First-principles data

crystal & space group & functional & result \\
\hline
Ca2Ag3VO6 & Fddd & PBE+U & unit cell volume 1266 Å³; number of formula units Z 8 \\
TiWCN & I41md & r2SCAN & unit cell volume 160.3 Å³; number of atoms in the cell 16 \\
Ni2TaSi & Imm2 & r2SCAN & unit cell volume (Z = 32) 1605 Å³ \\
KAgGa2S4 & I-42m & PBEsol & unit cell volume 372.2 Å³; number of atoms in the cell 16 \\
SrRhZn & P-6m2 & vdW-DF & unit cell volume (3 atoms) 73.70 Å³ \\
In5GaP3Sb3 & P3m1 & PBEsol & unit cell volume (Z = 1) 346.1 Å³; volume per atom 28.85 Å³ \\
In2Al2P3As & R3m & MS0 & unit cell volume (hexagonal axes) 568.5 Å³; number of formula units Z 3 \\
Ti4Pt4SnSi3 & P-43m & PET-OMAD-S (machine-learned potential) & unit cell volume 207.7 Å³; number of formula units Z 1 \\
Ta3TiW4 & P4/mmm & r2SCAN & unit cell volume (8 atoms) 132.6 Å³ \\
Si4O7Te & P-62c & r2SCAN & unit cell volume (Z = 6) 1497 Å³ \\
RhPd3 & C2/m & PBEsol & unit cell volume (Z = 2) 114.3 Å³; volume per atom 14.28 Å³ \\
TlNdSe2 & R-3m & HSE06+D3 & unit cell volume (hexagonal axes, Z = 3) 351.2 Å³ \\
FeSi2 & Fm-3m & r2SCAN-L & unit cell volume 153.7 Å³; number of formula units Z 4 \\
Li2HgCl4 & I-4 & HSEsol & unit cell volume 344.1 Å³; number of atoms in the cell 14 \\
cubic PbTiO3 & - & PBEsol+U & unit cell volume 61.48 Å³; number of formula units Z 1 \\
orthorhombic LaScO3 & - & vdW-DF2 & unit cell volume 283.4 Å³; number of formula units Z 4 \\
PtAlO4 & I41md & r2SCAN & unit cell volume (24 atoms) 236.6 Å³; volume per atom 9.860 Å³ \\
NbS2 & P-3m1 & rev-vdW-DF2 & unit cell volume (Z = 1) 57.38 Å³; volume per atom 19.13 Å³ \\
Ag3In2 & Fddd & r2SCAN & unit cell volume 802.7 Å³; number of atoms in the cell 40 \\
Hf7NbO16 & P1 & r2SCAN & unit cell volume (Z = 1) 265.7 Å³ \\
CaTi4O9 & P4/n & HSE06 & unit cell volume (Z = 2) 356.2 Å³ \\
FeB2 & R-3m & r2SCAN & unit cell volume (hexagonal axes) 134.1 Å³; number of atoms in the cell 18; volume per atom 7.451 Å³ \\
PdCu2Al & P4/mmm & PBEsol & unit cell volume 51.03 Å³; number of atoms in the cell 4 \\
Sb4AlGaN6 & Cm & PBE & unit cell volume 475.1 Å³; number of formula units Z 2 \\